Calculated properties

compound & symmetry & theory & result \\
\hline
YNi$_{2}$Ge$_{2}$ & No. 139 & PET-OMAD-S (machine-learned potential) & conventional cell volume (10 atoms) 156.2 Å³; volume per atom 15.62 Å³ \\
Cs2TeSOF4 & Cm & SevenNet-l3i5+D3(BJ) (machine-learned potential) & cell volume (18 atoms) 405.9 Å³; volume per atom 22.55 Å³ \\
Na$_{3}$LiC$_{2}$O$_{6}$ & No. 8 & MACE-MPA-0 (machine-learned potential) & unit cell volume 297.9 Å³; number of formula units Z 2 \\
Ca$_{2}$RhPdGa & No. 44 & HISS & unit cell volume 212.7 Å³; number of atoms in the cell 10 \\
Cs2Pt3Te4 & Fmmm & r²SCAN+rVV10 & conventional cell volume (36 atoms) 1187 Å³; volume per atom 32.98 Å³ \\
α-Sn & - & DFT (PBEsol) & volume of the unit cell (8 atoms) 280.6 Å³ \\
W2NbCN2 & Pm & DFT (PBEsol) & cell volume 65.95 Å³; number of atoms in the cell 6 \\
Ba$_{4}$Zn$_{4}$SiGePb$_{2}$ & No. 44 & r2SCAN meta-GGA & unit-cell volume 725.1 Å³; number of formula units Z 2 \\
CaCuNiTe$_{3}$ & No. 6 & r2SCAN meta-GGA & volume of the unit cell (Z = 12) 1958 Å³ \\
ZnHfO$_{3}$ & No. 140 & DFT (PBEsol) & unit cell volume (20 atoms) 240.2 Å³; volume per atom 12.01 Å³ \\
Nb$_{2}$NiSe$_{2}$S$_{4}$ & No. 12 & r²SCAN+rVV10 & volume of the unit cell 356.9 Å³; number of atoms in the cell 18; volume per atom 19.83 Å³ \\
CdGa$_{2}$Se$_{4}$ & No. 146 & r²SCAN+rVV10 & volume of the conventional unit cell (hexagonal axes, Z = 9) 1702 Å³; volume per atom 27.01 Å³ \\
BaSrMgTe3 & Pnma & r²SCAN+rVV10 & unit cell volume (24 atoms) 848.2 Å³; volume per atom 35.34 Å³ \\
HfZrAu$_{4}$Cu$_{2}$Zn$_{4}$ & No. 12 & HSEsol & unit-cell volume (24 atoms) 385.2 Å³; volume per atom 16.05 Å³ \\
HfRu2Be3 & P6/mmm & DFT (PBE) & volume of the unit cell (6 atoms) 76.80 Å³ \\
Ga2TeS & P4/mmm & AM05 & unit cell volume (4 atoms) 85.06 Å³ \\
Mg$_{2}$InGa & No. 123 & r2SCAN meta-GGA & volume of the unit cell 82.48 Å³; number of formula units Z 1 \\
Mg2HfZr4TiN8 & I4/mmm & r2SCAN meta-GGA & unit cell volume 361.9 Å³; number of formula units Z 2; volume per atom 11.31 Å³ \\
K$_{2}$NiP$_{2}$ & No. 63 & r2SCAN meta-GGA & conventional cell volume 487.2 Å³; number of formula units Z 4 \\
LaRhH$_{3}$ & No. 221 & r2SCAN meta-GGA & volume of the unit cell (Z = 1) 54.35 Å³ \\
Au2TeBr6 & R-3 & HSE06+D3(BJ) & unit cell volume (hexagonal axes, 27 atoms) 760.5 Å³; volume per atom 28.17 Å³ \\
SrTi$_{2}$HfO$_{6}$ & No. 44 & SevenNet-0 (machine-learned potential) & cell volume V (Z = 2) 239.5 Å³; volume per atom 11.98 Å³ \\
Cd$_{3}$Zn$_{3}$S$_{2}$Se$_{4}$ & No. 6 & Stillinger-Weber (force field) & volume of the unit cell (Z = 1) 289.1 Å³; volume per atom 24.09 Å³ \\
BeB$_{2}$C$_{2}$ & No. 59 & HSEsol & conventional cell volume 152.8 Å³; number of atoms in the cell 20 \\